First-principles data

Calculations on Si on Al's site in K2LiAlH6 (R-3m) (site 3b at 0 0 0.5) with r²SCAN with HSE06 band edges yield a trap level Et − Ev (+1/0) of 3.59 eV and a trap depth Ec − Et (+1/0) of 0.10 eV.
With r²SCAN, we obtain for C on O's site next to a vacancy of O in alpha-quartz SiO2 (P3221) (remark: C_O–v_O(+2) has rearranged away from the named sites; the host may rearrange around C_O–v_O(+2); a lower state of C_O–v_O(+2) may be missing; C_O–v_O(+2) may not be converged; C_O–v_O(+1) has rearranged away from the named sites) a trap level Et − Ev (+2/+1) of 0.24 eV.
With HSE06, we obtain for interstitial H in KSrCoH6 (F-43m) (remark: further charges may be stable) a trap level Et − Ev (+1/-1) of 3.41 eV and a trap depth Ec − Et (+1/-1) of 0.96 eV.
Calculations on C on O's site next to Sn on In's site in bixbyite In2O3 (Ia-3) with HSE06 yield a trap level Et − Ev (+2/0) of 2.33 eV and a trap depth Ec − Et (+2/0) of 0.28 eV.
Calculations on Mg at the Ga position in ordered Sc0.25Ga0.75N (Cm) (Wyckoff position 2a (0.24, 0, 0.9)) with HSE06 yield a trap level Et − Ev (+3/+2) of 0.10 eV, a trap depth Ec − Et (+3/+2) of 3.29 eV, a trap level Et − Ev (0/-1) of 0.47 eV and a trap depth Ec − Et (0/-1) of 2.91 eV.
Calculations on N at the S position in CdInPS (R3m) with r²SCAN+rVV10 with HSE06 band edges yield a trap level Et − Ev (0/-1) of 0.06 eV and a trap depth Ec − Et (0/-1) of 1.52 eV.
With r²SCAN+rVV10 with HSE06 band edges, we obtain for the O vacancy in WOF4 (tungsten oxytetrafluoride) (I4) (remark: further charges may be stable) a trap level Et − Ev (+2/+1) of 3.17 eV and a trap depth Ec − Et (+2/+1) of 3.11 eV.
With HSE06, we obtain for Si at the Ga position in MgGa2Se2S2 (R-3m) (remark: further charges may be stable) a trap level Et − Ev (+1/-1) of 2.35 eV and a trap depth Ec − Et (+1/-1) of 0.03 eV.